crystal  symmetry  case  theory  result
MgCo6Zn6 intermetallic  Immm, #71  -  r2SCAN  volume magnetization μ0M 0.60 T; electron spin polarisation at εF -26 %
TiPt5Sb  P4/mmm  -  r2SCAN  Sb quadrupolar coupling constant CQ (absolute value) 57.1 MHz; frequency of the uppermost Sb NQR line 17.1 MHz
gallium aluminum sulfide (GaAlS3)  Cc, #9  (010) surface  r2SCAN  surface ionization energy 6.35 eV
ZrHf3S5Te3  P3m1, #156  -  HSE06  calculated bandgap energy 0.00 eV
Ca2Ni3P  R-3m  -  LDA  electronic DOS in a window of about ±0.2 eV centered on the Fermi energy 0.539 states/eV per atom
Cmcm TiSi2(021) on an Immm RbO(011) substrate  -  -  r2SCAN+rVV10  shortest nearest-neighbour distance across the interface 3.53 Å; dipole-induced potential shift at the interface 3.04 eV
TmPdGa2  Cmcm  (001) surface, ending in Ga over TmPd  r2SCAN  workfunction 4.09 eV
MgZn4Al2  I4/mmm  -  r2SCAN  magnesium electric field gradient (Vzz) 0.55 ×10²¹ V/m²; (Vxx − Vyy)/Vzz at the Mg site 0.00; Mg quadrupolar coupling constant CQ (absolute value) 2.64 MHz; frequency of the uppermost Mg NQR line 0.793 MHz; zinc electric field gradient (Vzz) -1.14 ×10²¹ V/m²; (Vxx − Vyy)/Vzz at the Zn site 0.30